Calculated properties

Compound, Space group, System, Method, Total (electronic + ionic) dielectric constant
Na2H4AlO4Cl, P4/nmm, -, DFT-PBEsol, 5.7
TlClO4, Pnma, -, DFT-r2SCAN, 10.5
PbBaF6, R-3, sheared by +6.75% between the [1-100] and [0001] axes, DFT-PBEsol, 11.9
Zn2MgS3, I-4m2, -, DFT-PBEsol, 8.2